PET-OMat-S (machine-learned potential) gives Zr2VAlN2 (zirconium vanadium aluminum nitride) (#44) a unit-cell volume (12 atoms) of 167.9 Å³.
r2SCAN predicts that K3VMo3O13·2H2O (#12) has a unit-cell volume (104 atoms) of 1364 Å³ and a volume per atom of 13.12 Å³.
r2SCAN+rVV10 gives SrCaSe2 (strontium calcium selenide) (#166) a unit-cell volume (hexagonal axes) of 336.5 Å³, a number of formula units Z of 3 and a volume per atom of 28.04 Å³.
r2SCANh gives BaCu2Te2 (barium copper telluride) (#62) a unit-cell volume (Z = 4) of 519.4 Å³.
r2SCAN predicts that Cu3 Ge4 O12 Re1 (#148) has a unit-cell volume (hexagonal axes, 60 atoms) of 583.8 Å³.
optB86b-vdW predicts that InF (indium fluoride) (#160) has a unit-cell volume (hexagonal axes, Z = 3) of 128.7 Å³.
r2SCAN+rVV10 gives LiFeBr4 (lithium iron bromide) (#14) a unit-cell volume (Z = 4) of 666.0 Å³.
r2SCAN predicts that the Mg-Pd-Ga compound Mg2PdGa3 (#8) has a unit-cell volume of 211.1 Å³, a number of atoms in the cell of 12 and a volume per atom of 17.59 Å³.
MACE-MPA-0 (machine-learned potential) gives Ni2SSe (P-6m2) a unit-cell volume (4 atoms) of 57.99 Å³.
Stillinger-Weber (force field) gives ZnCdHg2S4 (zinc cadmium mercury sulfide) (#82) a unit-cell volume of 378.5 Å³, a number of atoms in the cell of 16 and a volume per atom of 23.65 Å³.
PBE predicts that Ta3Sb2 (tantalum antimonide) (#166) has a unit-cell volume (hexagonal axes) of 644.7 Å³ and a number of formula units Z of 6.
PBEsol gives the La-Rh-Ni compound LaRhNi (#74) a unit-cell volume of 202.7 Å³ and a number of atoms in the cell of 12.
PBEsol gives WPt5Cu4 (P4/mmm) a unit-cell volume of 136.3 Å³ and a number of atoms in the cell of 10.
r2SCAN predicts that As1 S2 Tl1 Zr2 (#166) has a unit-cell volume (hexagonal axes) of 446.4 Å³ and a number of formula units Z of 3.
r2SCAN+U+rVV10 predicts that Tl2CuHgCl6 (thallium copper mercury chloride) (#12) has a unit-cell volume of 527.0 Å³ and a number of atoms in the cell of 20.
r2SCAN gives LiRh2B2 (lithium rhodium boride) (#70) a unit-cell volume of 537.6 Å³ and a number of atoms in the cell of 40.
r2SCAN+D3(BJ) predicts that Mo1 S3 Se1 W1 (#26) has a unit-cell volume (12 atoms) of 223.3 Å³.
HSE06 predicts that BaZnH(BO3) (P-6) has a unit-cell volume of 93.03 Å³ and a number of atoms in the cell of 7.
LDA predicts that Ni has a unit-cell volume (4 atoms) of 40.09 Å³.
r2SCAN+rVV10 predicts that Ag2 Hg1 S3 Se1 Si1 (#31) has a unit-cell volume (16 atoms) of 362.6 Å³ and a volume per atom of 22.66 Å³.
SevenNet-l3i5 (machine-learned potential) gives CoZnO2 (cobalt zinc oxide) (#156) a unit-cell volume of 147.6 Å³ and a number of atoms in the cell of 12.
HSE06 predicts that the Fe-Mn-Pd compound Fe2MnPd (#225) (remark: doubtful: the cells may be in different spin or electronic states, so their differences needn't come from the stated change) has a unit-cell volume of 233.3 Å³ and a number of formula units Z of 4.
r2SCAN gives Ba1 O6 Sn1 Te1 (#188) a unit-cell volume of 286.0 Å³, a number of formula units Z of 2 and a volume per atom of 15.89 Å³.
PBE predicts that CuAu-ordered GaAlN2 (#115) has a unit-cell volume of 44.93 Å³ and a number of formula units Z of 1.